Calculations on CaCoRuB2 (No. 119) with DFT-r2SCAN yield a Ca 3d partial density of states at the Fermi level per eV per Ca atom of 0.36, a Co 3d partial density of states at the Fermi level per eV per Co atom of 0.92, a Ru 4d partial density of states at the Fermi level per eV per Ru atom of 0.64 and a B 2p partial density of states at the Fermi level per eV per B atom of 0.26.
With DFT-r2SCAN, we obtain for Th7Pt3 (No. 186) a Th 6d partial density of states at the Fermi level per eV per Th atom of 0.98, a Th 5f partial density of states at the Fermi level per eV per Th atom of 0.33 and a Pt 5d partial density of states at the Fermi level per eV per Pt atom of 0.14.
Calculations on Pd3PtAu4 (No. 139) with DFT-r2SCAN yield a Pd 4d partial density of states at the Fermi level per eV per Pd atom of 0.66, a Pt 5d partial density of states at the Fermi level per eV per Pt atom of 0.74 and an Au 5d partial density of states at the Fermi level per eV per Au atom of 0.16.
With DFT-r2SCAN, we obtain for Sc6MnAl2 (No. 189) a Sc 3d partial density of states at the Fermi level per eV per Sc atom of 1.03, a Mn 3d partial density of states at the Fermi level per eV per Mn atom of 0.62 and an Al 3p partial density of states at the Fermi level per eV per Al atom of 0.32.
With DFT-r2SCAN, we obtain for YNi3Cu2 (No. 191) an Y 4d partial density of states at the Fermi level per eV per Y atom of 0.40, a Ni 3d partial density of states at the Fermi level per eV per Ni atom of 0.82 and a Cu 3d partial density of states at the Fermi level per eV per Cu atom of 0.11.
With DFT-r2SCAN, we obtain for WNiB (No. 62) a W 5d partial density of states at the Fermi level per eV per W atom of 0.66, a Ni 3d partial density of states at the Fermi level per eV per Ni atom of 0.75 and a B 2p partial density of states at the Fermi level per eV per B atom of 0.19.
With DFT-r2SCAN, we obtain for BaPd2AgIn4 (R-3m) a Ba 5d partial density of states at the Fermi level per eV per Ba atom of 0.57, a Pd 4d partial density of states at the Fermi level per eV per Pd atom of 0.23, an Ag 4d partial density of states at the Fermi level per eV per Ag atom of 0.058, an In 5s partial density of states at the Fermi level per eV per In atom of 0.055 and an In 5p partial density of states at the Fermi level per eV per In atom of 0.44.
With DFT-r2SCAN, we obtain for cubic Laves phase NaAu2 an Au 5d partial density of states at the Fermi level per eV per Au atom of 0.074.
With DFT-r2SCAN, we obtain for Cu4AuAl (No. 12) a Cu 3d partial density of states at the Fermi level per eV per Cu atom of 0.099, an Au 5d partial density of states at the Fermi level per eV per Au atom of 0.087 and an Al 3p partial density of states at the Fermi level per eV per Al atom of 0.45.
Calculations on TaPtS5 (No. 63) with r2SCAN+rVV10 yield a Pt 5d partial density of states at the Fermi level per eV per Pt atom of 0.11, a Ta 5d partial density of states at the Fermi level per eV per Ta atom of 0.020 and a S 3p partial density of states at the Fermi level per eV per S atom of 0.22.
With DFT-r2SCAN, we obtain for YNiRhSn (F-43m) an Y 4d partial density of states at the Fermi level per eV per Y atom of 0.32, a Ni 3d partial density of states at the Fermi level per eV per Ni atom of 0.62, a Rh 4d partial density of states at the Fermi level per eV per Rh atom of 0.60, a Sn 5s partial density of states at the Fermi level per eV per Sn atom of 0.027 and a Sn 5p partial density of states at the Fermi level per eV per Sn atom of 0.32.
With DFT-r2SCAN, we obtain for La2Zn3InGa4 (No. 115) a Ga 4p partial density of states at the Fermi level per eV per Ga atom of 0.27.
With DFT-r2SCAN, we obtain for NiPdZn6 (P4/mmm) a Ni 3d partial density of states at the Fermi level per eV per Ni atom of 0.54, a Pd 4d partial density of states at the Fermi level per eV per Pd atom of 0.15 and a Zn 3d partial density of states at the Fermi level per eV per Zn atom of 0.007.
With DFT-r2SCAN, we obtain for Pd5AuAl (No. 123) a Pd 4d partial density of states at the Fermi level per eV per Pd atom of 0.44, an Au 5d partial density of states at the Fermi level per eV per Au atom of 0.16 and an Al 3p partial density of states at the Fermi level per eV per Al atom of 0.20.
Calculations on LaNi9Si4 (No. 140) with DFT-r2SCAN yield a La 5d partial density of states at the Fermi level per eV per La atom of 0.63, a La 4f partial density of states at the Fermi level per eV per La atom of 0.080, a Ni 3d partial density of states at the Fermi level per eV per Ni atom of 0.68 and a Si 3p partial density of states at the Fermi level per eV per Si atom of 0.40.
Calculations on ErRe2 (No. 194) with DFT-r2SCAN yield an Er 5d partial density of states at the Fermi level per eV per Er atom of 0.36 and a Re 5d partial density of states at the Fermi level per eV per Re atom of 0.75.
With DFT-r2SCAN, we obtain for Ni4Rh4Cu (No. 139) a Ni 3d partial density of states at the Fermi level per eV per Ni atom of 1.04, a Rh 4d partial density of states at the Fermi level per eV per Rh atom of 0.97 and a Cu 3d partial density of states at the Fermi level per eV per Cu atom of 0.31.
With DFT-r2SCAN, we obtain for La3Ni2PtSn3 (No. 189) a La 5d partial density of states at the Fermi level per eV per La atom of 0.32, a La 4f partial density of states at the Fermi level per eV per La atom of 0.027, a Ni 3d partial density of states at the Fermi level per eV per Ni atom of 0.20, a Pt 5d partial density of states at the Fermi level per eV per Pt atom of 0.087, a Sn 5s partial density of states at the Fermi level per eV per Sn atom of 0.017 and a Sn 5p partial density of states at the Fermi level per eV per Sn atom of 0.12.
Calculations on Hf2ZrAl2 (No. 127) with DFT-r2SCAN yield a Hf 5d partial density of states at the Fermi level per eV per Hf atom of 1.09, a Zr 4d partial density of states at the Fermi level per eV per Zr atom of 1.53 and an Al 3p partial density of states at the Fermi level per eV per Al atom of 0.20.
Calculations on Sc4O (No. 221) with DFT-r2SCAN yield a Sc 3d partial density of states at the Fermi level per eV per Sc atom of 0.68 and an O 2p partial density of states at the Fermi level per eV per O atom of 0.027.
Calculations on TaIr (No. 51) with DFT-r2SCAN yield a Ta 5d partial density of states at the Fermi level per eV per Ta atom of 0.87 and an Ir 5d partial density of states at the Fermi level per eV per Ir atom of 0.37.
With DFT-r2SCAN, we obtain for UCu2P2 (No. 164) a U 6d partial density of states at the Fermi level per eV per U atom of 0.18, a U 5f partial density of states at the Fermi level per eV per U atom of 0.91, a Cu 3d partial density of states at the Fermi level per eV per Cu atom of 0.054 and a P 3p partial density of states at the Fermi level per eV per P atom of 0.076.
With DFT-r2SCAN, we obtain for La2AgZn7 (No. 115) a La 5d partial density of states at the Fermi level per eV per La atom of 1.96, a La 4f partial density of states at the Fermi level per eV per La atom of 0.12, an Ag 4d partial density of states at the Fermi level per eV per Ag atom of 0.059 and a Zn 3d partial density of states at the Fermi level per eV per Zn atom of 0.012.
Calculations on V2Rh9Zn (No. 123) with DFT-r2SCAN yield a V 3d partial density of states at the Fermi level per eV per V atom of 0.75, a Rh 4d partial density of states at the Fermi level per eV per Rh atom of 0.69 and a Zn 3d partial density of states at the Fermi level per eV per Zn atom of 0.035.